Within r²SCAN, Pd4CuIn [#12] is found to have a nearest-neighbour Pd–Cu distance of 2.73 Å and a nearest-neighbour Pd–In distance of 2.74 Å. a chalcopyrite silver indium telluride(101) slab (Ag termination above Te and Ag, from the bulk band edges) was studied in HSE06, where its surface electron affinity χ equals 4.40 eV. Within r2SCAN+rVV10, Rb2Pb2Te2Se [C2/m] is found to have an electron effective mass in a direction tilted 12 degrees from the perpendicular to the ab plane of 0.31 mₑ, an effective electron mass in the b direction of 0.98 mₑ and an electron effective mass at 12° from the a axis of 1.6 mₑ. Li3LaSe3 [R-3] was studied in r²SCAN, where its ΔH_f equals -1.73 eV atom⁻¹. Within r²SCAN, cubic BaSnO3 [Pm-3m] is found to have a conduction-band Fröhlich electron–phonon coupling constant of 1.21, an electron polaron stabilization energy of 72 meV, a conduction-band polaron mass of 0.24 mₑ, a valence-band Fröhlich constant of 3.54, a binding energy of the hole polaron of 217 meV and a polaron effective mass m_p* (holes) of 4.2 mₑ. BaLaCuTe3 [#62] was studied in r²SCAN, where its a-axis lattice thermal conductivity at 300 K (r2SCAN, phonon BTE) equals 0.79 W/m-K, its BTE-calculated b-direction phonon thermal conductivity κ_ph at 300 K in r2SCAN equals 1.45 W/m-K, its c-axis phonon thermal conductivity κ_ph at T = 300 K (Boltzmann transport equation, r²SCAN meta-GGA) equals 0.65 W/m-K, its Λ at κ_cum/κ_L = 0.5 (r2SCAN phonon BTE, 300 K) equals 15.4 nm, its κ_L (avg., isotopically pure, 300 K, r2SCAN-BTE) equals 0.97 W/m-K and its four-phonon scattering rate of heat-carrying phonons normalized to their total rate at 300 K (Boltzmann equation, r2SCAN functional) equals 10.7 %. CaNiAuSi2 [I-4m2] was studied in r²SCAN, where its electron occupation of the 3d subshell per nickel atom equals 9.0, its mean energy of the filled nickel 3d states measured from the Fermi level equals -1.85 eV, its electron occupation of the 5d subshell per gold atom equals 9.6, its mean energy of the filled gold 5d states measured from the Fermi level equals -6.05 eV, its electron occupation of the 3p subshell per silicon atom equals 3.4 and its mean energy of the filled silicon 3p states measured from the Fermi level equals -3.64 eV. an orthorhombic GeSe (001)/tetragonal CaHI (001) stack was studied in r2SCAN+rVV10, where its interfacial work of separation equals 0.14 J/m^2, its minimum distance across the interface d_min equals 3.53 Å and its interfacial dipole shift equals 0.12 eV. Within r²SCAN, Sr3Ca5 [#166] is found to have a plasma energy of 2.16 eV, a √⟨v_F²⟩ of 3.56 ×10⁵ m/s, a product of electrical resistivity ρ and carrier mean free path λ of 41.9 ×10⁻¹⁶ Ω m², a lowest plasma frequency ω_p of 2.01 eV, a max. plasma freq. of 2.23 eV and a product of bulk resistivity and mean free path (ρ_0λ) along the optimal axis of 38.8 ×10⁻¹⁶ Ω m². Within r²SCAN, ZrOs [Pm-3m] is found to have an electron-phonon resistivity at 300 K of 4.1 μΩ cm. Within r²SCAN, Y3IrAg2In3 [#189] is found to have a spectral position of the reflectivity minimum of 400 nm and a R at the reflectance dip of 34 %. a tetragonal K2PtCl4 (100)/cubic GaAs (111)B stack was studied in r2SCAN+rVV10, where its interfacial work of separation equals 0.307 J/m^2, its minimum distance across the interface d_min equals 2.56 Å and its interfacial dipole shift equals -1.90 eV.